Calculated properties

[r2SCAN meta-GGA] orthorhombic MgNi2H3 [Cmce, #64]: interband contribution to ε_2 at 0.5 eV = 8.7, interband contribution to ε_2 at 0.75 eV = 7.3, interband contribution to ε_2 at 1 eV = 7.8, interband contribution to ε_2 at 1.25 eV = 6.7, interband contribution to ε_2 at 1.5 eV = 6.0, interband contribution to ε_2 at 2 eV = 5.4
[r2SCAN meta-GGA] tetragonal WNiPt6 [I4/mmm, #139]: interband contribution to ε_2 at 0.5 eV = 139, interband contribution to ε_2 at 0.75 eV = 91, interband contribution to ε_2 at 1 eV = 65, interband contribution to ε_2 at 1.25 eV = 56, interband contribution to ε_2 at 1.5 eV = 46, interband contribution to ε_2 at 2 eV = 32
[r2SCAN meta-GGA] cubic Ni2Pd [Fd-3m, #227]: interband contribution to ε_2 at 0.5 eV = 119, interband contribution to ε_2 at 0.75 eV = 52, interband contribution to ε_2 at 1 eV = 33, interband contribution to ε_2 at 1.25 eV = 36, interband contribution to ε_2 at 1.5 eV = 27, interband contribution to ε_2 at 2 eV = 23
[r2SCAN+rVV10] monoclinic Y6BiSb2Te3 [C2/m, #12]: interband contribution to ε_2 at 3 eV = 8.6, interband contribution to ε_2 at 5 eV = 10
[r2SCAN meta-GGA] orthorhombic ordered Ta0.5Nb0.5Pd3 [Pmm2, #25]: interband contribution to ε_2 at 3 eV = 26, interband contribution to ε_2 at 5 eV = 8.9
[r2SCAN meta-GGA] ZrTi2Ru [P4/mmm]: interband contribution to ε_2 at 3 eV = 20, interband contribution to ε_2 at 5 eV = 9.0
[r2SCAN meta-GGA] SrLaCu10 [Pmmm]: interband contribution to ε_2 at 3 eV = 9.5, interband contribution to ε_2 at 5 eV = 6.4
[r2SCAN meta-GGA] monoclinic Ag7ZnAl4 [C2/m, #12]: interband contribution to ε_2 at 3 eV = 13, interband contribution to ε_2 at 5 eV = 2.9